{"formula": "LaScZn2", "sg": "P4/mmm", "xc": "r²SCAN", "spectral width of the indefinite-permittivity range [eV]": 0.00, "absorptive part ε2 of the interband dielectric function averaged from 800 to 2500 nm": 30}
{"formula": "ε-molybdenum trioxide", "case": "+1.5% uniaxial strain along [001]", "xc": "rVV10", "lowest Γ-point phonon frequency excluding acoustic modes (imaginary reported as negative) [1/cm]": 89.18}
{"formula": "C18H16N2S3", "sg": "C2/c", "xc": "r²SCAN with spin–orbit coupling", "r²SCAN bandgap including SOC [eV]": 3.47}
{"formula": "CaSnI4", "sg": "C2/m, No. 12", "xc": "OFR2", "CBM effective mass [mₑ]": 0.43}